First-principles data

Within HSE06 + SOC, Cd0.8125Mg0.1875S0.5Te0.5/Cd0.5Mg0.5Se on ZnTe(001) is found to have an electron barrier from the first layer into the second of 0.072 eV, a hole barrier from the first layer into the second of 0.674 eV, a calculated first layer's gap of 1.563 eV and a calculated second layer's gap of 2.309 eV.

LaThN<sub>2</sub>I [P2<sub>1</sub>/m] (at 2 GPa) was studied in DFT (r2SCAN), where its lowest optical phonon at the zone centre (negative if imaginary) equals 42.74 cm⁻¹.

AlN [Pa-3] was studied in DFT (r2SCAN), where its net magnetic moment equals 0.00 μB per atom.

Ag<sub>3</sub>Zn<sub>5</sub> (001) [Cmmm] (terminated by Ag<sub>2</sub>Zn<sub>2</sub> over AgZn<sub>3</sub>) was studied in DFT (r2SCAN), where its work function equals 4.62 eV.

A sheet of Ta2BSe2 [R-3m] (1 layer) was studied in r2SCAN+D3(BJ), where its cleavage energy equals 0.53 J/m².

Hf<sub>3</sub>Sb<sub>4</sub> [I4/mmm] was studied in vdW-DF2, where its calculated band gap equals 0.00 eV.

La2PdCuZn4 [Amm2] was studied in DFT (r2SCAN), where its unscreened plasma energy of free electrons equals 3.47 eV, its least unscreened plasma energy over polarisations equals 2.81 eV, its lowest plasmon equals 12.30 eV, its plasmonic quality −ε1/ε2 at 633 nm equals 0.09, its sunlight absorbed by an opaque piece equals 39 % and its daylight through a 10 nm film equals 19 %.

CaPt2Ge3 [C2/m] was studied in DFT (r2SCAN), where its plasma frequency equals 3.30 eV, its rms Fermi velocity equals 4.87 ×10⁵ m/s, its resistivity times mean free path equals 24.2 ×10⁻¹⁶ Ω m², its lowest plasma frequency equals 1.96 eV, its highest plasma frequency equals 4.56 eV and its resistivity times mean free path along best axis equals 13.8 ×10⁻¹⁶ Ω m².